DFT results

- BaFe<sub>2</sub>OSe<sub>2</sub> [Pmmn]: r2SCAN linear response spin-wave bandwidth (linear response) 110 meV, Weiss temperature from linear-response exchange parameters -770 K, spin-wave velocity v<sub>sw</sub> from linear-response theory 41.4 km s⁻¹
- YCuO<sub>3</sub> [R-3c]: r2SCAN linear response spin-wave bandwidth (linear response) 514 meV, Weiss temperature from linear-response exchange parameters -791 K, spin-wave velocity v<sub>sw</sub> from linear-response theory 176.9 km s⁻¹
- CuCr<sub>5</sub>S<sub>8</sub> [I-4m2]: r2SCAN linear response spin-wave bandwidth (linear response) 189 meV, Weiss temperature from linear-response exchange parameters 574 K, Curie temperature T<sub>C</sub> in the mean-field approximation (linear-response method) 644 K
- KNiBrCl<sub>2</sub> [P4/mmm]: r2SCAN linear response spin-wave bandwidth (linear response) 211 meV, Weiss temperature from linear-response exchange parameters -707 K, spin-wave velocity v<sub>sw</sub> from linear-response theory 98.3 km s⁻¹
- NiSe [P63/mmc]: r2SCAN linear response spin-wave bandwidth (linear response) 301 meV, Weiss temperature from linear-response exchange parameters -787 K, spin-wave velocity v<sub>sw</sub> from linear-response theory 132.8 km s⁻¹
- SmFeN<sub>2</sub> [P3<sub>1</sub>21]: r2SCAN linear response spin-wave bandwidth (linear response) 354 meV, Weiss temperature from linear-response exchange parameters -2182 K, spin-wave velocity v<sub>sw</sub> from linear-response theory 117.6 km s⁻¹
- bismuth iron chromium oxide [Pc]: r2SCAN linear response spin-wave bandwidth (linear response) 79 meV, Weiss temperature from linear-response exchange parameters -552 K, spin-wave velocity v<sub>sw</sub> from linear-response theory 17.2 km s⁻¹, mean-field Néel temperature T_N from linear-response theory 668 K
- orthorhombic perovskite sodium nickel fluoride: r2SCAN linear response spin-wave bandwidth (linear response) 64 meV
- BaCrO<sub>3</sub> [I4/mcm]: r2SCAN linear response spin-wave bandwidth (linear response) 82 meV, Weiss temperature from linear-response exchange parameters -152 K, spin-wave velocity v<sub>sw</sub> from linear-response theory 32.4 km s⁻¹